r²SCAN + SOC gives KGaH2 (Cmcm, No. 63) a relaxation-time-normalized electrical conductivity of the undoped crystal at 900 K of 0.0025 ×10¹⁸ per Ω m s.
r2SCAN meta-GGA predicts that Nb3Mo (Fm-3m, No. 225) has a stiffness coefficient c11 of 293 GPa, a stiffness coefficient c12 of 149 GPa and a stiffness coefficient c44 of 13.2 GPa.
r2SCAN meta-GGA gives Mo3PtN (Pm-3m, No. 221) a CIELAB lightness L* of 80, a colour parameter a* of -1, a b* coordinate in CIELAB colour space of -8 and a CIELAB chroma C* of 9.
r2SCAN meta-GGA gives Hf4PdAg (P4/mmm, No. 123) a volume-specific absorption cross-section σ_abs/V of a small sphere in H₂O (400–700 nm) of 13 μm²/μm³ and a volume-specific absorption cross-section σ_abs/V of a small sphere in H₂O (700–1350 nm) of 4.8 μm²/μm³.
r2SCAN meta-GGA gives a random alloy of CuIn0.1Sc0.9O2 (R-3m) an average volume per atom of 12.8 Å3/atom.
r2SCAN meta-GGA gives Zr2Mo (C2/m) an average Bader volume of Zr of 18.3 Å³ and an average Bader volume of Mo of 24.7 Å³.
r2SCAN meta-GGA gives Ag4MnSe4 (I-42m, No. 121) a crystal density of 6.58 g/cm^3.
r²SCAN+U gives Cs2BiCu3F12 (R-3m) a formation energy per atom of -2.28 eV/atom.
r²SCAN + SOC gives hole-type charge carriers in B2 ScRh (remark: The undoped crystal's own electrons and holes change the coefficient by 10 μV/K or more up to 10²¹ per cm³ at 300 K, up to 10²¹ at 600 K and up to 10²¹ at 900 K, and the second set's often at heavier doping and lower temperature too. Those values, of which some even have their sign reversed, hang on the overlap, and on giving electrons and holes the same relaxation time) a S (600 K, doping 1e+18 cm⁻³) of -5 μV/K, a S (600 K, doping 1e+19 cm⁻³) of -5 μV/K, a S (600 K, doping 1e+20 cm⁻³) of -5 μV/K and a S (600 K, doping 1e+21 cm⁻³) of 0 μV/K.
HSE06 hybrid DFT predicts that SrHPO3·H2O (P21/c) has a calculated band gap of the monolayer of 7.31 eV.
r2SCAN meta-GGA predicts that LiY(CN2)2 (Pbcn) has an elastic shear modulus of 15.2 GPa, a Young's modulus of 40.5 GPa, a ν of 0.33, a crystal density of 2.78 g/cm^3, a bulk modulus (K) of 30.1 GPa and a universal anisotropy index (5G_V/G_R + K_V/K_R − 6) of 7.9.
GGA-PBEsol predicts that LaSnC (P4/nmm, No. 129) has a lowest q = 0 optical phonon frequency ν_opt (minus sign if imaginary) of -43.16 cm⁻¹.